Q: What does DFT (r2SCAN) give for MgMnGe [P4/nmm]?
A: The shear modulus is 45.8 GPa, the Young's modulus is 112 GPa, the Poisson ratio is 0.22, the density is 4.79 g/cm³, the hydrostatic bulk modulus is 67.4 GPa and the universal anisotropy index is 0.10.

Task: estimate the DFT (r2SCAN) result for Rh5Pt3 [P4/mmm].
Answer: resistivity times mean free path along worst axis 5.81 ×10⁻¹⁶ Ω m² and spin polarisation of current -9 %

Task: estimate the DFT (r2SCAN) result for PdAg2Au2 [P-1].
Answer: states at Fermi level with spin-orbit coupling 0.28 per eV per atom

Q: What does DFT (r2SCAN) give for Ba3Sc2TeO9 [P6_3mc] (temperature: 300 K)?
A: The frequency below which heat is carried in 100 nm grains (50%) is 75 cm-1 and the frequency below which heat is carried in 100 nm grains (90%) is 307 cm-1.

Task: estimate the DFT (PBEsol) result for Li2AgTaSeS3 [Cm] (Cm site ordering, fraction of unlike pairs = 50%).
Answer: density 4.024 g/cm³, mean distance to the nearest neighbour 2.329 Å, lattice constant a 11.66 Å, lattice constant b 8.109 Å, lattice constant c 9.819 Å and β of the conventional cell 121.8 °

Task: estimate the r2SCAN+rVV10 result for cubic CuI(110) covered by cubic NbN(100) (remark: this method failed a lab check: work of separation).
Answer: work of separation 0.612 J/m²

Q: What does DFT (r2SCAN) give for Ra2CeO4 [Pbam]?
A: The energy above hull is 23 meV/atom, the cohesive energy is 5.72 eV/atom, the density is 7.89 g/cm³ and the formation energy with spin-orbit coupling is -3.114 eV/atom.

Q: What does HSE06 + SOC give for holes in the valence band of Na2Zn2Si2O7 [Ama2]?
A: The Seebeck coefficient at 600 K (doping 1e+18 per cm³) is 806 μV/K, the Seebeck coefficient at 600 K (doping 1e+19 per cm³) is 608 μV/K, the Seebeck coefficient at 600 K (doping 1e+20 per cm³) is 410 μV/K and the Seebeck coefficient at 600 K (doping 1e+21 per cm³) is 211 μV/K.